Computed values

rhombohedral YScCr₂O₆ in R3 by r2SCAN+U => elastic constant (C15) -4.4 GPa
orthorhombic Sc₂Mo₃Ge₄ in Pnma by DFT (r2SCAN) => electrons per atom (filled shells, Ge 4p) 2.9, band centre from the Fermi level (filled shells, Ge 4p) -3.77 eV
orthorhombic BaCa₂Zn₂ in Cmmm by HISS (remark: without LO-TO splitting) => top optical phonon 174 cm⁻¹
rhombohedral Ta₂Ni₃Si in R3̄m by DFT (r2SCAN) => magnetisation 0.42 T, spin polarisation at Fermi level 8 %
rhombohedral RbLuS₂(0001) with a hexagonal CdS(101̄0) overlayer by r2SCAN+rVV10 => work of separation 0.323 J/m², shortest distance across 3.50 Å, interface dipole 2.62 eV
Gd4C2Br3 in Pnma by DFT (r2SCAN) => mean Bader basin volume (Gd) 17.6 Å³, mean Bader basin volume (C) 20.1 Å³, mean Bader basin volume (Br) 33.0 Å³
Mg14ZrAl in Amm2 by DFT (r2SCAN) => resistivity times mean free path along worst axis 21.7 ×10⁻¹⁶ Ω m²
tetragonal Pd₇InSb₂ in I4/mmm, neutral Vac_Sb defect, 30-atom simulation cell by DFT (r2SCAN) => mean outward shift of the defect site's first shell of neighbours -0.067 Å, largest shift of a host atom 0.161 Å
La2RhRuO8 in P-1 by hybrid DFT (HSE06) => calculated band gap 1.28 eV
SrPb3O4 in I4mm by hybrid DFT (HSE06) (remark: without LO-TO splitting) => top optical phonon 502 cm⁻¹
tetragonal CaRh₂As₂ in I4/mmm by DFT (r2SCAN) => nearest neighbours (Rh–As) 2.46 Å, nearest neighbours (Ca–As) 3.21 Å
Nb in R-3m by DFT-PBEsol => density of states within about 0.2 eV of the Fermi level 1.338 states/eV per atom, mean Fermi velocity 4.479 10⁵ m/s
monoclinic Ba₃Pd₂Sn₄ in C2/m by DFT (r2SCAN) => bulk modulus 42 GPa
rhombohedral Ir₃S₈ in R3̄, As_S defect (3-fold site), 1 out of 24 by DFT (r2SCAN) => density of states within about 0.4 eV of the Fermi level 0.207 states/eV per atom
monoclinic Al₂Si₂O₅(OH)₄ in Cc by r2SCAN+rVV10 => mean Bader basin volume (Al) 3.2 Å³, mean Bader basin volume (H) 2.4 Å³, mean Bader basin volume (Si) 2.7 Å³, mean Bader basin volume (O) 15.3 Å³
CaAuInGa in C2/m, (100) surface, 10.4 Å film by DFT-PBEsol => surface energy 0.80 J/m²